First-principles data

| crystal | symmetry | method | result |
|---|---|---|---|
| Ba3Be3As2PH3 | R3 | SCAN+rVV10 | cell volume (hexagonal axes, 36 atoms) 645.0 Å³ |
| ZrGeW2Si2 | Amm2 | PET-OMAD-S (machine-learned potential) | cell volume (12 atoms) 184.9 Å³; volume per atom 15.41 Å³ |
| AuGe4P3 | P-43m | r2SCAN+rVV10 | cell volume (8 atoms) 177.9 Å³ |
| NbO2(OCN) | P2_1 | rev-vdW-DF2 | cell volume 180.0 Å³; number of formula units Z 2 |